- MgCdCoAs2O8 (space group P1), +1.6% biaxial strain in the (001) plane: AM05 max. atomic spin moment m<sub>s</sub> 2.585 μB
- Mg<sub>6</sub>MnO<sub>8</sub> (space group Fm-3m): vdW-DF-C09 max. atomic spin moment m<sub>s</sub> 2.731 μB
- PdCoGe (space group P-62m), Fe substituting for Co, 1 in 9: DFT (r2SCAN) (remark: not the ground state) max. atomic spin moment m<sub>s</sub> 3.138 μB
- Ca2MnSnSe4 (space group P2/m), neutral Ca vacancy (site 2 of 2), 32-atom cell: DFT (LDA) max. atomic spin moment m<sub>s</sub> 4.255 μB
- KRuO<sub>3</sub> (space group P2<sub>1</sub>/c), (010) surface plane, t<sub>film</sub> = 8.2 Å: hybrid DFT (HSE06) max. atomic spin moment m<sub>s</sub> 0.483 μB
- SmRhO<sub>3</sub> (space group Pnma), (001) surface plane, t<sub>film</sub> = 5.3 Å: DFT (PBEsol) max. atomic spin moment m<sub>s</sub> 5.081 μB
- VOF<sub>2</sub> (space group Imm2), parallel spins: MVS max. atomic spin moment m<sub>s</sub> 1.062 μB
- HfMnCoSn (space group F-43m), same cell size and shape as TiMnCoSn: DFT (r2SCAN) (remark: doubtful: the run may have ended in a false, metastable or unconverged electronic or spin state) max. atomic spin moment m<sub>s</sub> 2.801 μB
- Au2CoGeS4 (space group Pmn21), spins ferromagnetic: hybrid DFT (HSE06) max. atomic spin moment m<sub>s</sub> 2.525 μB
- Ni<sub>2</sub>Ag<sub>3</sub> (space group R-3m): AM05 (remark: doubtful) max. atomic spin moment m<sub>s</sub> 0.249 μB
- LiRuF<sub>6</sub> (space group P312): DD-PBE0 max. atomic spin moment m<sub>s</sub> 1.974 μB
- KNdO<sub>2</sub> (space group R-3m), (10-10) in-plane biaxial strain of +1%: MS-PBEl max. atomic spin moment m<sub>s</sub> 2.649 μB
- RhCuF6 (space group C2/m), C2/m order with 100% unlike pairs: DFT (r2SCAN) max. atomic spin moment m<sub>s</sub> 0.829 μB
- Ca<sub>2</sub>MnBr<sub>6</sub> (space group R-3): rev-vdW-DF2 max. atomic spin moment m<sub>s</sub> 4.400 μB
- GdBiO<sub>3</sub> (space group Cm): PBEsol+SOC max. atomic spin moment m<sub>s</sub> 6.735 μB, maximum absolute local orbital moment 0.017 μB
- SrMnF6 (space group R-3m), (11-20) surface, 3.6 Å film: r²SCAN+rVV10 max. atomic spin moment m<sub>s</sub> 2.574 μB